Simulation summary

1. Cu2Ga2Te3S (C2): r2SCAN+rVV10 energy above the convex hull 29 meV atom⁻¹, E_coh per atom 3.50 eV atom⁻¹, theoretical density 5.76 g/cc, formation energy per atom including spin-orbit coupling -0.383 eV atom⁻¹
2. NiCu3 intermetallic (Cmmm, no. 65), (010) facet, outermost layer NiCu, subsurface 2 Cu: DFT (r2SCAN) E_vac − EF 4.8 eV
3. Li2PtH6 (lithium platinum hydride) (Fm-3m, no. 225), uniaxial [110] strain of +1%: MACE-MPA-0+D3(BJ) (machine-learned potential) energy difference ΔE with respect to the unstrained lattice 0.157 meV atom⁻¹, tension-positive uniaxial stress 0.616 GPa
4. V4WC4N (R-3m, no. 166), at the lattice parameters of Ti4WC4N: DFT (r2SCAN) avg. NN distance rNN 2.140 Å, mean bond length between the V site and its 6 nearest neighbours 2.148 Å
5. Zr6VGa2 (P-62m): DFT (r2SCAN) density of states at the Fermi level 0.85 per eV per atom
6. VRu4Si3 (vanadium ruthenium silicide) (Im-3m, no. 229), double counting: fixed, bands: pbesol, kelvin: 600: PBEsol+DMFT at 600 K with a fixed double counting, paramagnetic DMFT bandgap Eg in the PM phase 0.0 eV, DMFT mass renormalization 1.57, γ per formula unit (DMFT) 14.1 mJ/(mol K²), largest long-time local moment (z component, paramagnetic DMFT) 0.77 Bohr magnetons, maximum DMFT instantaneous local moment √⟨m_z²⟩ 1.93 Bohr magnetons
7. CsTbS2 (cesium terbium sulfide) (R-3m, no. 166): r2SCAN+rVV10 average on-site IFC (Cs) 37 N/m, average on-site IFC (Tb) 132 N/m, average on-site IFC (S) 93 N/m
8. C25H30Cl2FeN6O8 (P1, no. 1): r2SCAN+rVV10 energy above the convex hull 431 meV atom⁻¹, E_coh per atom 4.58 eV atom⁻¹, theoretical density 1.62 g/cc